Simulation summary

We ran r2SCAN shifted to the HSE06 gap on EuH₂P₂O₇ in C2/c, #15 and found that its absorption threshold for vertical transitions at α = 1 μm⁻¹ is 4.44 eV, its calculated excess of the optical onset over the energy gap is 1.47 eV, its absorption threshold for vertical transitions at α = 10 μm⁻¹ is 4.69 eV, its direct absorption coefficient at 589 nm is 0.00 per μm and its ideal solar cell efficiency η (thickness L = 0.5 μm, direct absorption) is 0.4 %. We ran r2SCAN shifted to the HSE06 gap on La₃LuZr₄O₁₄ in R3̄m, #166 and found that its absorption threshold for vertical transitions at α = 1 μm⁻¹ is 5.71 eV, its calculated excess of the optical onset over the energy gap is 0.60 eV, its absorption threshold for vertical transitions at α = 10 μm⁻¹ is 6.34 eV, its direct absorption coefficient at 589 nm is 0.00 per μm and its ideal solar cell efficiency η (thickness L = 0.5 μm, direct absorption) is 0.0 %. When PbMnGe₂Cl₈ in P1̄, #2 is calculated with r2SCAN+U+rVV10 shifted to the HSE06 gap, the absorption threshold for vertical transitions at α = 1 μm⁻¹ is 4.18 eV, the calculated excess of the optical onset over the energy gap is 0.07 eV, the absorption threshold for vertical transitions at α = 10 μm⁻¹ is 4.44 eV, the direct absorption coefficient at 589 nm is 0.00 per μm and the ideal solar cell efficiency η (thickness L = 0.5 μm, direct absorption) is 0.0 %. We ran r2SCAN+U shifted to the HSE06 gap on TlTiVF₆ in C2/c, #15 and found that its absorption threshold for vertical transitions at α = 1 μm⁻¹ is 2.82 eV, its calculated excess of the optical onset over the energy gap is 0.01 eV, its absorption threshold for vertical transitions at α = 10 μm⁻¹ is 6.40 eV, its direct absorption coefficient at 589 nm is 0.00 per μm and its ideal solar cell efficiency η (thickness L = 0.5 μm, direct absorption) is 2.7 %. We ran r2SCAN shifted to the HSE06 gap on InCm₂SbO₇ in Imma, #74 and found that its absorption threshold for vertical transitions at α = 1 μm⁻¹ is 4.11 eV, its calculated excess of the optical onset over the energy gap is 0.82 eV, its absorption threshold for vertical transitions at α = 10 μm⁻¹ is 5.26 eV, its direct absorption coefficient at 589 nm is 0.00 per μm and its ideal solar cell efficiency η (thickness L = 0.5 μm, direct absorption) is 0.3 %. We ran r2SCAN+rVV10 shifted to the HSE06 gap on NaPb₂LaBr₈ in P2/m, #10 and found that its absorption threshold for vertical transitions at α = 1 μm⁻¹ is 4.15 eV, its calculated excess of the optical onset over the energy gap is 0.13 eV, its absorption threshold for vertical transitions at α = 10 μm⁻¹ is 4.38 eV, its direct absorption coefficient at 589 nm is 0.00 per μm and its ideal solar cell efficiency η (thickness L = 0.5 μm, direct absorption) is 0.0 %. When KLiSeO₃·2H₂O in P1, #1 is calculated with r2SCAN shifted to the HSE06 gap, the absorption threshold for vertical transitions at α = 1 μm⁻¹ is 6.44 eV, the calculated excess of the optical onset over the energy gap is 0.36 eV, the absorption threshold for vertical transitions at α = 10 μm⁻¹ is 6.49 eV, the direct absorption coefficient at 589 nm is 0.00 per μm and the ideal solar cell efficiency η (thickness L = 0.5 μm, direct absorption) is 0.0 %. We ran r2SCAN+U shifted to the HSE06 gap on Ba(VO)₂(AsO₄)₂ in Cc, #9 and found that its absorption threshold for vertical transitions at α = 1 μm⁻¹ is 3.95 eV, its calculated excess of the optical onset over the energy gap is 0.12 eV, its absorption threshold for vertical transitions at α = 10 μm⁻¹ is 6.00 eV, its direct absorption coefficient at 589 nm is 0.00 per μm and its ideal solar cell efficiency η (thickness L = 0.5 μm, direct absorption) is 0.1 %. We ran r2SCAN+U shifted to the HSE06 gap on Li8MnO6 in R-3 and found that its absorption threshold for vertical transitions at α = 1 μm⁻¹ is 4.11 eV, its calculated excess of the optical onset over the energy gap is 0.39 eV, its absorption threshold for vertical transitions at α = 10 μm⁻¹ is 4.29 eV, its direct absorption coefficient at 589 nm is 0.00 per μm and its ideal solar cell efficiency η (thickness L = 0.5 μm, direct absorption) is 0.0 %. We ran r2SCAN+rVV10 shifted to the HSE06 gap on C4H7Al3FN2O12P3 in P-1 and found that its absorption threshold for vertical transitions at α = 1 μm⁻¹ is 6.26 eV, its calculated excess of the optical onset over the energy gap is 0.12 eV, its absorption threshold for vertical transitions at α = 10 μm⁻¹ is 6.28 eV, its direct absorption coefficient at 589 nm is 0.00 per μm and its ideal solar cell efficiency η (thickness L = 0.5 μm, direct absorption) is 0.0 %. We ran r2SCAN+rVV10 shifted to the HSE06 gap on C₁₃H₁₀N₄O in P1̄, #2 and found that its absorption threshold for vertical transitions at α = 1 μm⁻¹ is 4.20 eV, its calculated excess of the optical onset over the energy gap is 0.16 eV, its absorption threshold for vertical transitions at α = 10 μm⁻¹ is 4.38 eV, its direct absorption coefficient at 589 nm is 0.00 per μm and its ideal solar cell efficiency η (thickness L = 0.5 μm, direct absorption) is 0.0 %. We ran r2SCAN shifted to the HSE06 gap on Ba₂Gd(CO₃)₂F₃ in Pbcn, #60 and found that its absorption threshold for vertical transitions at α = 1 μm⁻¹ is 7.34 eV, its calculated excess of the optical onset over the energy gap is 0.04 eV, its absorption threshold for vertical transitions at α = 10 μm⁻¹ is 9.35 eV, its direct absorption coefficient at 589 nm is 0.00 per μm and its ideal solar cell efficiency η (thickness L = 0.5 μm, direct absorption) is 0.0 %. When NaGaHfBr₆ in P3̄1c, #163 is calculated with r2SCAN+rVV10 shifted to the HSE06 gap, the absorption threshold for vertical transitions at α = 1 μm⁻¹ is 3.25 eV, the calculated excess of the optical onset over the energy gap is 0.39 eV, the absorption threshold for vertical transitions at α = 10 μm⁻¹ is 3.49 eV, the direct absorption coefficient at 589 nm is 0.00 per μm and the ideal solar cell efficiency η (thickness L = 0.5 μm, direct absorption) is 2.3 %. When PbZnSiO4 in Pna21 is calculated with r2SCAN shifted to the HSE06 gap, the absorption threshold for vertical transitions at α = 1 μm⁻¹ is 4.75 eV, the calculated excess of the optical onset over the energy gap is 0.48 eV, the absorption threshold for vertical transitions at α = 10 μm⁻¹ is 5.32 eV, the direct absorption coefficient at 589 nm is 0.00 per μm and the ideal solar cell efficiency η (thickness L = 0.5 μm, direct absorption) is 0.0 %. We ran r2SCAN shifted to the HSE06 gap on CmSbO₄ in P2₁/c, #14 and found that its absorption threshold for vertical transitions at α = 1 μm⁻¹ is 3.62 eV, its calculated excess of the optical onset over the energy gap is 0.41 eV, its absorption threshold for vertical transitions at α = 10 μm⁻¹ is 5.18 eV, its direct absorption coefficient at 589 nm is 0.00 per μm and its ideal solar cell efficiency η (thickness L = 0.5 μm, direct absorption) is 1.0 %. When C₁₀H₄F₂O₂S in Pnma, #62 is calculated with r2SCAN+rVV10 shifted to the HSE06 gap, the absorption threshold for vertical transitions at α = 1 μm⁻¹ is 4.60 eV, the calculated excess of the optical onset over the energy gap is 0.27 eV, the absorption threshold for vertical transitions at α = 10 μm⁻¹ is 4.63 eV, the direct absorption coefficient at 589 nm is 0.00 per μm and the ideal solar cell efficiency η (thickness L = 0.5 μm, direct absorption) is 0.0 %. When Na₄BaBr₆ in Cmcm, #63 is calculated with r2SCAN+rVV10 shifted to the HSE06 gap, the absorption threshold for vertical transitions at α = 1 μm⁻¹ is 5.67 eV, the calculated excess of the optical onset over the energy gap is 0.21 eV, the absorption threshold for vertical transitions at α = 10 μm⁻¹ is 6.06 eV, the direct absorption coefficient at 589 nm is 0.00 per μm and the ideal solar cell efficiency η (thickness L = 0.5 μm, direct absorption) is 0.0 %. When RbNdSnBr₆ in P312, #149 is calculated with r2SCAN+rVV10 shifted to the HSE06 gap (remark: 4f levels left out), the absorption threshold for vertical transitions at α = 1 μm⁻¹ is 4.12 eV, the calculated excess of the optical onset over the energy gap is 0.00 eV, the absorption threshold for vertical transitions at α = 10 μm⁻¹ is 4.19 eV, the direct absorption coefficient at 589 nm is 0.00 per μm and the ideal solar cell efficiency η (thickness L = 0.5 μm, direct absorption) is 0.0 %. When CsLi₄NbO₅ in P1̄, #2 is calculated with r2SCAN shifted to the HSE06 gap, the absorption threshold for vertical transitions at α = 1 μm⁻¹ is 5.59 eV, the calculated excess of the optical onset over the energy gap is 0.33 eV, the absorption threshold for vertical transitions at α = 10 μm⁻¹ is 5.86 eV, the direct absorption coefficient at 589 nm is 0.00 per μm and the ideal solar cell efficiency η (thickness L = 0.5 μm, direct absorption) is 0.0 %. When Ba₂LaNbO₆ in R3̄, #148 is calculated with r2SCAN shifted to the HSE06 gap, the absorption threshold for vertical transitions at α = 1 μm⁻¹ is 4.88 eV, the calculated excess of the optical onset over the energy gap is 0.20 eV, the absorption threshold for vertical transitions at α = 10 μm⁻¹ is 5.44 eV, the direct absorption coefficient at 589 nm is 0.00 per μm and the ideal solar cell efficiency η (thickness L = 0.5 μm, direct absorption) is 0.0 %. When CaZnTeO5 in C2/c is calculated with r2SCAN shifted to the HSE06 gap, the absorption threshold for vertical transitions at α = 1 μm⁻¹ is 4.15 eV, the calculated excess of the optical onset over the energy gap is 0.33 eV, the absorption threshold for vertical transitions at α = 10 μm⁻¹ is 4.96 eV, the direct absorption coefficient at 589 nm is 0.00 per μm and the ideal solar cell efficiency η (thickness L = 0.5 μm, direct absorption) is 0.0 %. We ran r2SCAN+rVV10 shifted to the HSE06 gap on K₂SrThS₄ in P2/m, #10 and found that its absorption threshold for vertical transitions at α = 1 μm⁻¹ is 3.84 eV, its calculated excess of the optical onset over the energy gap is 0.60 eV, its absorption threshold for vertical transitions at α = 10 μm⁻¹ is 4.16 eV, its direct absorption coefficient at 589 nm is 0.00 per μm and its ideal solar cell efficiency η (thickness L = 0.5 μm, direct absorption) is 0.8 %. When Na₂CaHfO₄ in P2/m, #10 is calculated with r2SCAN shifted to the HSE06 gap, the absorption threshold for vertical transitions at α = 1 μm⁻¹ is 5.68 eV, the calculated excess of the optical onset over the energy gap is 0.34 eV, the absorption threshold for vertical transitions at α = 10 μm⁻¹ is 6.49 eV, the direct absorption coefficient at 589 nm is 0.00 per μm and the ideal solar cell efficiency η (thickness L = 0.5 μm, direct absorption) is 0.0 %. We ran r2SCAN shifted to the HSE06 gap on Cu2UO2(AsO4)2 in C2/m and found that its absorption threshold for vertical transitions at α = 1 μm⁻¹ is 4.10 eV, its calculated excess of the optical onset over the energy gap is 0.06 eV, its absorption threshold for vertical transitions at α = 10 μm⁻¹ is 4.36 eV, its direct absorption coefficient at 589 nm is 0.00 per μm and its ideal solar cell efficiency η (thickness L = 0.5 μm, direct absorption) is 0.0 %.